amorphous Si62Mg38 oxide / r2SCAN (remark: a learned potential made the glass) / per-atom formation energy -2.910 eV per atom
amorphous Ge23Si16As7Se29.7S24.3 / r²SCAN+D3 (remark: a learned potential made the glass) / per-atom formation energy -0.290 eV per atom
amorphous Si20.2Al9.4Y4.1Mg3.7O58.8N3.8 / r2SCAN (remark: a learned potential made the glass) / per-atom formation energy -2.931 eV per atom
a-Se0.69Sb0.31 / r²SCAN+rVV10 (remark: a learned potential made the glass) / energy of formation ΔEf -0.116 eV per atom
amorphous silicon tantalum oxynitride (Si0.55Ta0.45O1.968N0.171) / r2SCAN (remark: a learned potential made the glass) / per-atom formation energy -2.738 eV per atom
amorphous Si59Al41 oxynitride with 39% N / r2SCAN (remark: a learned potential made the glass) / per-atom formation energy -2.179 eV per atom
a-Te0.65Sb0.18Ge0.17 / r²SCAN+D3 (remark: a learned potential made the glass) / per-atom formation energy 0.015 eV per atom
amorphous silicon lanthanum aluminum oxynitride (Si0.63La0.2Al0.17O0.907N0.605) / r2SCAN (remark: a learned potential made the glass) / per-atom formation energy -2.331 eV per atom
amorphous silicon tantalum scandium oxynitride (Si0.86Ta0.09Sc0.05O1.469N0.367) / r2SCAN (remark: a learned potential made the glass) / per-atom formation energy -2.509 eV per atom
a-Te0.66Ge0.24Si0.1 / r²SCAN+D3 (remark: a learned potential made the glass) / per-atom formation energy 0.040 eV per atom
a-Si0.42Mg0.34Sc0.24O1.54 / r2SCAN (remark: a learned potential made the glass) / per-atom formation energy -3.100 eV per atom